orthorhombic MnPd2Pt2Zn3 (space group Pmmm, orthorhombic) by r2SCAN+rVV10 (remark: another spin order may be lower) -> total magnetic moment 4.66 μB/formula unit
rhombohedral Ti3VCrN5 (space group R3m, rhombohedral) by PBEsol (remark: another spin order may be lower) -> total magnetic moment 2.01 μB/formula unit
trigonal RbCr2Cl6 (space group P-31m, trigonal) by r2SCAN+U+rVV10 -> total magnetic moment 7.00 μB/formula unit
orthorhombic PdNi3 (space group Pmmm, orthorhombic) by PBEsol (remark: another spin order may be lower) -> total magnetic moment 2.22 μB/formula unit
hexagonal YCo5Si3 (space group P63/m, hexagonal) by r2SCAN -> total magnetic moment 1.42 μB/formula unit
Ca17CuMo5ReO36 (space group P1) by r2SCAN -> total magnetic moment 0.00 μB/formula unit
Ga32As8P23N (space group P-42m) by r2SCANh -> total magnetic moment 0.00 μB/formula unit
CoPtPdRu (space group Pmmm) by PBEsol (remark: another spin order may be lower) -> total magnetic moment 3.11 μB/formula unit
thoreaulite (SnTa2O6) by r2SCAN -> total magnetic moment 0.00 μB/formula unit
Zr3Si2O4 (space group I4/mmm) by PBE -> total magnetic moment 0.00 μB/formula unit
tetragonal Hg3Te2Se (space group P42/mmc, tetragonal) by r2SCAN+rVV10 -> total magnetic moment 0.00 μB/formula unit
KLiCd2Bi2 (space group Amm2) by r2SCAN -> total magnetic moment 0.00 μB/formula unit
YTc4Si2 (space group Cmmm) by PBEsol -> total magnetic moment 0.00 μB/formula unit
orthorhombic Mg2MnPd5 (space group Pbam, orthorhombic) by r2SCAN -> total magnetic moment 0.00 μB/formula unit
Mn2IrGe (space group F-43m) by r2SCAN (remark: another spin order may be lower) -> total magnetic moment 7.10 μB/formula unit
tetragonal Li5BaCd (space group P4/mmm, tetragonal) by r2SCAN+rVV10 -> total magnetic moment 0.00 μB/formula unit